Simulation summary

According to LDA, ordered W$_{0.75}$Mo$_{0.25}$S$_{2}$ [Imm2, #44] (at 4 GPa) (remark: doubtful) has an average electron effective mass of 0.45 m₀.
According to r²SCAN shifted to the HSE06 gap, AlAgNa$_{2}$P$_{2}$ [Ibam, #72] has a refractive index for 589 nm light polarised parallel to the a-axis of 3.23, a n$_{b}$(589 nm) of 3.03 and an index of refraction for c-polarized light (589 nm) of 3.41.
At the r²SCAN level, Y7WSi8O28 [P1] (remark: the magnetic order is undecided) shows a largest site-resolved magnetic moment of 1.50 μB, a magnetisation μ$_{0M}$ of 0.06 T and a min(E$_{non}$-FM) − E$_{FM}$ of 0.0 meV per magnetic atom.
At the r²SCAN level, Al$_{4}$AgNi$_{2}$Rh [P4/mmm, #123] shows a resistivity ρ at 300 K of 12.4 micro-ohm cm.
According to HSE, Ge$_{\mathrm{N}}$ in cubic spinel Ge$_{3}$N$_{4}$ has a (+3/+1) defect level above the top of the valence band of 1.95 eV, a (+3/+1) defect level below the bottom of the conduction band of 1.49 eV, a (+1/0) defect level above the top of the valence band of 2.08 eV, a (+1/0) defect level below the bottom of the conduction band of 1.36 eV, a (0/-1) defect level above the top of the valence band of 2.42 eV and a (0/-1) defect level below the bottom of the conduction band of 1.02 eV.
According to HSE, Al$_{2}$FeMn [Fm-3m, #225] has a lowest optical-branch frequency at the BZ center (negative for an imaginary mode) of 147.4 cm-1.
At the HSE level, TiTl$_{2}$Br$_{2}$F$_{4}$ [I4/mmm, #139] shows a theoretical E$_{g}$^dir of 3.35 eV, a theoretical E$_{g}$ (with SOC) of 3.25 eV and a theoretical minimum direct band gap with spin-orbit coupling of 3.33 eV.
According to r²SCAN+rVV10, a HfIr$_{3}$ (110) (Pm-3m)/CdO (100) (Fm-3m) junction (remark: this method failed a lab check: work of separation) has a work of separation W$_{sep}$ of 2.14 J m-2.
At the r²SCAN level, Zn$_{5}$Ba$_{2}$Ge [Cmcm, #63] shows a volume-specific absorption cross-section σ$_{abs}$/V of a small sphere in H₂O (400–700 nm) of 19 μm²/μm³ and a volume-specific absorption cross-section σ$_{abs}$/V of a small sphere in H₂O (700–1350 nm) of 5.0 μm²/μm³.
According to PET-MAD-S 1.6 (machine-learned potential), PdRu$_{5}$Zr$_{6}$ [Immm, #71] has an isotropic shear modulus μ (Hill approximation) of 42.32 GPa, a Young's modulus E in the Hill approximation of 115.0 GPa, a Poisson's ratio from the Hill-averaged bulk and shear moduli of 0.358, a longitudinal wave velocity of the polycrystalline aggregate of 4.608 km s⁻¹, a v$_{t}$ (polycrystal) of 2.166 km s⁻¹ and a Debye temperature from elastic wave velocities of 278.1 K.
According to r²SCAN, Au$_{6}$La$_{2}$Ca [P6/mmm, #191] has a calcium electric field gradient (V$_{zz}$) of 0.31 ×10²¹ V/m², a (V$_{xx}$ − V$_{yy}$)/V$_{zz}$ at the Ca site of 0.00, a Ca NQCC (absolute value) of 0.309 MHz, a highest Ca NQR frequency of 0.066 MHz, a lanthanum electric field gradient (V$_{zz}$) of 3.08 ×10²¹ V/m² and a (V$_{xx}$ − V$_{yy}$)/V$_{zz}$ at the La site of 0.00.
At the r²SCAN level, Pd4PtAg5 [P-1] shows a G-modulus of 45.1 GPa, a modulus of elasticity of 123 GPa, a Poisson ratio (ν) of 0.36, a density of 12 g/cm3, a modulus of hydrostatic compression of 146 GPa and a universal anisotropy index A^U of 1.5.
At the r²SCAN shifted to the HSE06 gap level, Li2H2Te [Immm] shows a n(0) of 2.19, an electronic contribution to the dielectric constant of 4.82, a refractive index n (λ = 589 nm) of 2.31, a birefringence Δn at long wavelengths of 0.085, a birefringence at 589 nm of 0.106 and a constringence of 14.
According to r²SCAN+rVV10 and r²SCAN, Ga2Te2S [Imm2] has a maximum e$_{33}$ over all directions of 0.28 C/m2, a longitudinal piezoelectric d constant maximised over direction of 6.3 pC/N, a largest shear component of the piezoelectric strain tensor of 14.6 pC/N, a hydrostatic piezoelectric strain coefficient (magnitude) of 4.0 pC/N, a longitudinal g$_{max}$ of 68.8 mV m/N and a maximum piezoelectric coupling k² for the thickness mode of 1.2 %.
According to r²SCAN, YbRb$_{2}$Cl$_{4}$ [I4/mmm, #139] has a lowest optical-branch frequency at the BZ center (negative for an imaginary mode) of 21.80 cm-1.
At the r²SCAN level, NaNS2O4F2 [P21/c] shows a band gap pressure coefficient of 84.3 meV/GPa, a theoretical volume deformation potential of the band gap a$_{V}$ of -0.92 eV, a theoretical volume deformation potential of the minimum direct band gap of -0.92 eV and a modulus of hydrostatic compression of 10.9 GPa.